Calculated properties

Task: estimate the DFT-r2SCAN result for trigonal HfTeSe [#156].
Answer: cell volume (3 atoms) 88.71 Å³ and volume per atom 29.57 Å³

Q: What does DFT-r2SCAN give for hexagonal Sc<sub>4</sub>SbTe<sub>3</sub> [#194]?
A: The cell volume V is 410.7 Å³, the number of atoms in the cell is 16 and the volume per atom is 25.67 Å³.

Task: estimate the DFT-r2SCAN result for orthorhombic GaCuCl<sub>4</sub> [#16].
Answer: unit cell volume (30 atoms) 1273 Å³

Task: estimate the DFT-r2SCAN result for Ga3AlO6 [P21/m].
Answer: conventional cell volume (20 atoms) 205.2 Å³ and volume per atom 10.26 Å³

Q: What does DFT-r2SCAN give for orthorhombic RhMn<sub>5</sub> [#65]?
A: The volume of the unit cell is 169.8 Å³ and the number of formula units Z is 2.

Task: estimate the DFT-PBE result for rhombohedral SnSi<sub>9</sub> [#160].
Answer: unit cell volume (hexagonal axes) 653.7 Å³, number of formula units Z 3 and volume per atom 21.79 Å³

Task: estimate the DFT-r2SCAN result for hexagonal ZnTi<sub>4</sub>N<sub>2</sub> [#194].
Answer: cell volume 178.5 Å³ and number of formula units Z 2

Task: estimate the DFT-r2SCAN result for tetragonal AlHg<sub>2</sub>CuS<sub>4</sub> [#82].
Answer: unit cell volume 349.0 Å³ and number of formula units Z 2

Task: estimate the PET-OMat-S (machine-learned potential) result for RuAu [P4/nmm].
Answer: cell volume 63.74 Å³, number of formula units Z 2 and volume per atom 15.93 Å³

Task: estimate the HSE06+D3 result for triclinic C<sub>6</sub>H<sub>8</sub>B<sub>2</sub>Te<sub>4</sub> [#2].
Answer: cell volume (Z = 1) 353.3 Å³

Task: estimate the DFT-r2SCAN result for cubic MnV<sub>6</sub>Si [#200].
Answer: volume of the unit cell (Z = 1) 102.6 Å³ and volume per atom 12.82 Å³

Q: What does DFT-PBE give for SmNi₃Ge₂ [P6/mmm]?
A: The unit-cell volume (Z = 1) is 92.94 Å³.

Q: What does r2SCAN+rVV10 give for monoclinic CoS<sub>2</sub>Cl<sub>2</sub> [#12]?
A: The volume of the conventional unit cell (20 atoms) is 405.2 Å³.

Task: estimate the DFT-r2SCAN result for monoclinic ordered Hf<sub>2.5</sub>Ti<sub>1.5</sub>W<sub>3</sub> [#6].
Answer: unit-cell volume (14 atoms) 249.2 Å³ and volume per atom 17.80 Å³

Task: estimate the vdW-DF3-opt1 result for orthorhombic Mo<sub>2</sub>HfN<sub>2</sub> [#71].
Answer: cell volume V 118.3 Å³, number of formula units Z 2 and volume per atom 11.83 Å³

Q: What does revTPSS give for WB4 [P63/mmc]?
A: The volume of the conventional unit cell (Z = 2) is 81.60 Å³ and the volume per atom is 8.160 Å³.